Q: What does r2SCAN+rVV10 give for amorphous Te-Ge-Sb-Se (23 at.% Ge, 18 at.% Sb and 11 at.% Se, balance Te) (remark: a learned potential made the glass; this method failed its lab check; its conductivities tend to be low)?
A: The Allen-Feldman thermal conductivity (600 K) is 0.146 W/(m K).

Task: estimate the r²SCAN result for RbAg3Se2 (C2/m).
Answer: electron effective mass 0.18 m_e

Q: What does r2SCAN+rVV10 give for NaBaP (P-62m) (at 600 K)?
A: The lattice thermal conductivity within one 100 nm grain (a) is 0.86 W/(m K), the lattice thermal conductivity within one 100 nm grain (b) is 0.86 W/(m K) and the lattice thermal conductivity within one 100 nm grain (c) is 1.1 W/(m K).

Task: estimate the r2SCAN with HSE06 band edges result for Ni on Ca's site in CaSiN2 (Pbca) (site 8c at 0.24 0.51 0.57) (remark: further charges may be stable).
Answer: unpaired electrons (charge 0) 2, unpaired electrons (charge -1) 1, unpaired electrons (charge -2) 0.00 and unpaired electrons (charge -4) 0.00

Q: What does r2SCAN + SOC give for electron carriers in orthorhombic perovskite sodium metatantalate (Pnma)?
A: The Seebeck coefficient at 600 K (doping 1e+18 per cm³) is -647 μV/K, the Seebeck coefficient at 600 K (doping 1e+19 per cm³) is -450 μV/K, the Seebeck coefficient at 600 K (doping 1e+20 per cm³) is -267 μV/K and the Seebeck coefficient at 600 K (doping 1e+21 per cm³) is -115 μV/K.

Task: estimate the r²SCAN result for UAu2Sn (I4/mmm).
Answer: reflectance (450 nm) 49 %, reflectance (550 nm) 64 %, reflectance (633 nm) 69 % and reflectance (650 nm) 69 %

Q: What does r2SCAN+rVV10 give for the Pb3Bi2Te6(11-24) surface (P3112)?
A: The surface energy is 0.35 J/m2.

Task: estimate the r²SCAN result for Pt2Cu2Ge (R-3m).
Answer: states at Fermi level with spin-orbit coupling 0.20 per eV per atom

Task: estimate the r²SCAN result for Hf5Ti2B2 (I4/mmm).
Answer: volume 18.1 Å³/atom

Q: What does HSEsol give for half-Heusler TiNiGe (+2.4% [111] uniaxial strain, lateral dimensions fixed)?
A: The electron effective mass is 0.63 m_e.

Q: What does r²SCAN give for Zr4Zn2N (Fd-3m)?
A: The interband ε2 (0.5 eV) is 60, the interband ε2 (0.75 eV) is 36, the interband ε2 (1 eV) is 36, the interband ε2 (1.25 eV) is 29, the interband ε2 (1.5 eV) is 23 and the interband ε2 (2 eV) is 20.

Q: What does r²SCAN give for Ba4Au3Br (Cmmm)?
A: The interband ε2 (0.5 eV) is 61, the interband ε2 (0.75 eV) is 32, the interband ε2 (1 eV) is 20, the interband ε2 (1.25 eV) is 17, the interband ε2 (1.5 eV) is 11 and the interband ε2 (2 eV) is 1.9.

Task: estimate the r²SCAN result for ScTiAu6 (Pmm2) (remark: metallic, and in good metals electrons carry most of the heat).
Answer: bulk over shear modulus 3.20, longitudinal sound speed 3.72 km/s, transverse sound speed 1.75 km/s, mean sound speed 1.97 km/s, Debye temperature 226 K and minimum lattice thermal conductivity 0.60 W/(m K)

Q: What does r2SCAN+rVV10 give for ScAlN2(100) [wurtzite (11-20)] grown on AgCoO2(0001)?
A: The work of separation is 2.43 J/m², the shortest distance across is 2.07 Å and the interface dipole is -2.23 eV.

Task: estimate the r²SCAN result for Fe3N (C2221).
Answer: shear modulus 76 GPa and Young's modulus 197 GPa
Measurements on Fe3N (ε, P6322) find a shear modulus of 78 GPa and a Young's modulus of 203 GPa.

Q: What does r²SCAN give for Hf2NiPtCu2Al2 (P-4m2)?
A: The colour CIELAB (L*) is 71, the colour CIELAB (a*) is 6, the colour CIELAB (b*) is 2 and the colour CIELAB (C*) is 6.

Task: estimate the HSE result for Cs3BaBiZrTe3 (P21/c).
Answer: computed least direct gap 2.11 eV

Task: estimate the r²SCAN result for ThCN (C2/m).
Answer: electronic permittivity 6.55, ionic permittivity 12.9, refractive index 2.56, birefringence 0.140, reflectance below the gap 0.192 and electronic polarisability 7.89 Å³ per formula unit

Task: estimate the PBE0 result for Na2ZnGe2S6 (Cc).
Answer: computed least direct gap 4.21 eV
Experiment gives it a band gap of 3.25 eV.

Q: What does r2SCAN+rVV10 give for C13H18BrNO2 (P-1)?
A: The energy above hull is 159 meV/atom, the cohesive energy is 4.63 eV/atom and the density is 1.59 g/cm³.

Q: What does r2SCAN+rVV10 give for NbP(001) grown on GaP(100)?
A: The shortest distance across is 2.37 Å.

Q: What does TM give for WCr2PtN (P4/mmm)?
A: The formation energy is -0.28 eV/atom.

Task: estimate the HSE result for In2SnTeO8 (Cmmm).
Answer: electronic permittivity 3.93, refractive index 1.98, birefringence 0.147, reflectance below the gap 0.108 and electronic polarisability 17.5 Å³ per formula unit

Q: What does r²SCAN give for Sc2ZrZn (P4/mmm)?
A: The plasma frequency is 2.56 eV, the rms Fermi velocity is 2.41 ×10⁵ m/s, the resistivity times mean free path is 20.4 ×10⁻¹⁶ Ω m², the lowest plasma frequency is 2.35 eV, the highest plasma frequency is 2.66 eV and the resistivity times mean free path along best axis is 19.1 ×10⁻¹⁶ Ω m².